Calculated properties

AgHg2AlTe4 (I-42m, no. 121)
functional: r²SCAN
unit cell volume (Z = 2): 528.6 Å³

PtCu2Al (F-43m, no. 216)
functional: MACE-MPA-0 (machine-learned potential)
unit-cell volume: 213.9 Å³
number of formula units Z: 4
volume per atom: 13.37 Å³

Ba4OBr6 (P63mc, no. 186)
functional: GGA-PBE
cell volume: 772.8 Å³
number of formula units Z: 2

Sr2SnZrO6 (P4/mmm, no. 123)
functional: rigid-ion Morse (force field)
unit cell volume (Z = 1): 139.6 Å³

BaMg2NiH8 (P-3m1, no. 164)
functional: GGA-PBEsol
unit cell volume: 119.4 Å³
number of formula units Z: 1

ZrHfTiO (Immm, no. 71)
functional: GGA-PBEsol
unit cell volume (16 atoms): 250.3 Å³

Si2CSn (Fmm2, no. 42)
functional: r²SCAN
unit cell volume (16 atoms): 298.7 Å³

Hf2Zr2Se4STe3 (Pm, no. 6)
functional: optPBE-vdW
unit cell volume: 342.1 Å³
number of formula units Z: 1

SrLaF5 (P4/mmm)
functional: r²SCAN
conventional cell volume: 100.4 Å³
number of atoms in the cell: 7
volume per atom: 14.35 Å³

Li2AuSb (F-43m)
functional: r²SCAN
cell volume (Z = 4): 280.3 Å³

Sr3Pb2O7 (Cmcm, no. 63)
functional: SevenNet-0 (machine-learned potential)
conventional cell volume: 777.3 Å³
number of atoms in the cell: 48

K2NiCl2F2 (I4/mmm, no. 139)
functional: r²SCAN
cell volume V (Z = 2): 267.4 Å³

CaMg(AsO4)F (C2/c)
functional: r²SCAN
conventional cell volume (32 atoms): 388.5 Å³
volume per atom: 12.14 Å³

Pd3Au (I4/mmm, no. 139)
functional: r²SCAN+D3(BJ)
unit cell volume: 122.1 Å³
number of formula units Z: 2

orthorhombic bismuth sulfide
functional: PBE+D3(BJ)
unit cell volume (Z = 4): 484.3 Å³

ordered GaP0.5Sb0.5 (C2/m, no. 12)
functional: GGA-PBEsol
volume of the unit cell: 157.5 Å³
number of atoms in the cell: 8
volume per atom: 19.69 Å³

FeRhS4 (P21/c, no. 14)
functional: PET-OMat-S (machine-learned potential)
conventional cell volume (12 atoms): 173.0 Å³

CoMn2N2 (I4/mmm, no. 139)
functional: r²SCAN
cell volume V (10 atoms): 99.90 Å³

D022 niobium trialuminide (I4/mmm, no. 139)
functional: r²SCAN
volume of the unit cell (8 atoms): 126.1 Å³

Ta3ReTe2 (P4mm, no. 99)
functional: r²SCAN+rVV10
conventional cell volume: 124.5 Å³
number of atoms in the cell: 6

Y3ZrIr2Rh2 (P4mm, no. 99)
functional: PET-OMAD-S (machine-learned potential)
unit-cell volume: 150.9 Å³
number of atoms in the cell: 8

PbF4 (lead tetrafluoride) (C2/c, no. 15)
functional: rev-vdW-DF2
remark: doubtful: two programs disagree under rev-vdW-DF2
unit-cell volume (20 atoms): 252.4 Å³

La2SbAs (P4/mmm)
functional: GGA-PBEsol
unit cell volume: 124.4 Å³
number of formula units Z: 1

antiperovskite Sc3InC (Pm-3m, no. 221)
functional: GGA-PBE
cell volume (5 atoms): 94.30 Å³